DFT results

r2SCAN+rVV10 run on KSrCa3Co8GaGe7 (P4/nmm) finished: cell volume = 777.8 Å³, number of formula units Z = 2, volume per atom = 18.52 Å³